First-principles data

B2Al3As5 (I-4m2) | OFR2 | conventional cell volume: 378.4 Å³ | number of atoms in the cell: 20
Ba2CuZrN3 (Pmma) | r2SCAN meta-GGA | conventional cell volume (14 atoms): 283.2 Å³ | volume per atom: 20.23 Å³
barium gold arsenide (Ba$_2$AuAs) (Fm$\bar{3}$m) | HSE06 hybrid DFT | conventional cell volume (16 atoms): 510.9 Å³ | volume per atom: 31.93 Å³
orthorhombic NiGe (Pnma) | DFT (PBEsol) | conventional cell volume: 104.8 Å³ | number of formula units Z: 4 | volume per atom: 13.10 Å³
BiSc(BO3)2 (R-3) | r2SCAN meta-GGA | conventional cell volume (hexagonal axes): 342.3 Å³ | number of formula units Z: 3
RhTeBr (Pmmn) | r2SCAN+rVV10 | conventional cell volume (Z = 2): 151.3 Å³
CoTeVO$_6$ (P4$_2$nm) | PBE+U | conventional cell volume: 197.6 Å³ | number of formula units Z: 2
potassium lithium iron oxide (K$_2$LiFeO$_4$) (C2) | r2SCAN meta-GGA | conventional cell volume: 232.6 Å³ | number of atoms in the cell: 16
Rh-Ti-Sn compound Rh$_2$TiSn (I4/mmm) | r2SCAN+D4 | conventional cell volume (8 atoms): 123.0 Å³
strontium niobium oxide (Sr$_2$NbO$_4$) (I4/mmm) | MACE-MPA-0 (machine-learned potential) | conventional cell volume (14 atoms): 210.0 Å³
magnesium bismuth oxide (MgBi$_2$O$_6$) (P$\bar{3}$1m) | DFT (PBEsol) | conventional cell volume: 116.8 Å³ | number of atoms in the cell: 9 | volume per atom: 12.98 Å³
Rb2CeYS4 (P2/m) | r2SCAN+rVV10 | conventional cell volume (Z = 1): 226.4 Å³
vanadium technetium germanide (VTc$_6$Ge) (P$\bar{6}$m2) | r2SCAN meta-GGA | conventional cell volume (Z = 1): 112.5 Å³
Sc-Mg-Ga compound ScMg$_2$Ga$_3$ (P4/mmm) | r2SCAN meta-GGA | conventional cell volume: 110.8 Å³ | number of formula units Z: 1 | volume per atom: 18.47 Å³
hafnium silicate (Cmmm) | SevenNet-l3i5 (machine-learned potential) | conventional cell volume: 124.1 Å³ | number of formula units Z: 2
magnesium zinc beryllium telluride (MgZn$_2$BeTe$_4$) (I$\bar{4}$) | r2SCAN meta-GGA | conventional cell volume: 451.4 Å³ | number of formula units Z: 2
Nb-Ni compound Nb$_3$Ni (Pm$\bar{3}$n) | r2SCAN+rVV10 | conventional cell volume: 129.2 Å³ | number of formula units Z: 2
calcium nickel rhodium boride (CaNi$_2$RhB) (P4/mmm) | r2SCAN meta-GGA | conventional cell volume (Z = 1): 65.45 Å³
palladium monosilicide (P2$_1$3) | r2SCAN meta-GGA | conventional cell volume (Z = 4): 113.4 Å³
NbTeI (C2/m) | r2SCAN+rVV10 | conventional cell volume (Z = 4): 349.7 Å³
trinickel boride (Cmcm) | SevenNet-l3i5 (machine-learned potential) | conventional cell volume (16 atoms): 149.4 Å³
Fe3Ga2(PO4)4 (P-1) | r2SCAN+U | conventional cell volume (Z = 1): 296.5 Å³
Zr-Ti-Ga compound Zr$_3$Ti$_2$Ga$_3$ (P6$_3$/mcm) | r2SCAN meta-GGA | conventional cell volume (16 atoms): 298.9 Å³
Li$_4$Fe$_2$SiGe (P$\bar{3}$m1) | DFT (PBE) | conventional cell volume (16 atoms): 233.3 Å³